Task: estimate the HSE06 with spin–orbit coupling result for the AlN/Al0.875In0.125N interface, strained to GaN (0001) (remark: this method failed a lab check: barrier for holes).
Answer: VBO (AlN relative to Al0.875In0.125N) 0.00743 eV

Task: estimate the a dielectric-dependent hybrid with spin–orbit coupling result for the SrHfO3/AgNbO3 interface, strained to KNbO3 (001).
Answer: VBO (SrHfO3 relative to AgNbO3) -1.181 eV, calculated band gap Eg of SrHfO3 6.318 eV and calculated band gap Eg of AgNbO3 2.237 eV

Task: estimate the a dielectric-dependent hybrid with spin–orbit coupling result for the β-Al1.25In0.5Ga0.25O3/β-Al0.75In0.5Ga0.75O3 interface, strained to β-Al1.25In0.5Ga0.25O3 (−201) (remark: this method failed a lab check: barrier for holes).
Answer: VBO (β-Al1.25In0.5Ga0.25O3 relative to β-Al0.75In0.5Ga0.75O3) -0.199 eV

Q: What does a dielectric-dependent hybrid with spin–orbit coupling give for the SrHfO3/KNbO3 interface, strained to KNbO3 (001)?
A: The VBO (SrHfO3 relative to KNbO3) is -0.375 eV, the calculated band gap Eg of SrHfO3 is 6.318 eV and the calculated band gap Eg of KNbO3 is 2.889 eV.

Q: What does HSE06 with spin–orbit coupling give for the Ge0.875Si0.125/AlSb0.1875P0.8125 interface, strained to AlAs0.5P0.5 (110)?
A: The VBO (Ge0.875Si0.125 relative to AlSb0.1875P0.8125) is 1.08 eV, the calculated band gap Eg of Ge0.875Si0.125 is 0.772 eV and the calculated band gap Eg of AlSb0.1875P0.8125 is 1.54 eV.

Q: What does HSE06 with spin–orbit coupling give for the Ga0.875Al0.125As/AlAs interface, strained to GaAs (001)?
A: The VBO (Ga0.875Al0.125As relative to AlAs) is 0.514 eV, the calculated band gap Eg of Ga0.875Al0.125As is 1.439 eV and the calculated band gap Eg of AlAs is 1.971 eV.

Q: What does a dielectric-dependent hybrid with spin–orbit coupling give for the KNbO3/PbHfO3 interface, strained to KTaO3 (001)?
A: The VBO (KNbO3 relative to PbHfO3) is -0.701 eV, the calculated band gap Eg of KNbO3 is 2.902 eV and the calculated band gap Eg of PbHfO3 is 3.048 eV.

Q: What does HSE06 with spin–orbit coupling give for the Zn0.75Mg0.25O/Mg0.125Cd0.125Zn0.75O interface, strained to GaN (10−10) (remark: this method failed a lab check: barrier for holes)?
A: The VBO (Zn0.75Mg0.25O relative to Mg0.125Cd0.125Zn0.75O) is -0.185 eV.